| Crystal | Symmetry | Method | Result |
|---|---|---|---|
| orthorhombic BiAsO4 | Pbcn | r2SCAN+D3(BJ) | conventional cell volume 312.4 Å³; number of formula units Z 4 |
| monoclinic In5PAs2Sb2 | C2/m | r2SCAN | unit cell volume (20 atoms) 493.5 Å³ |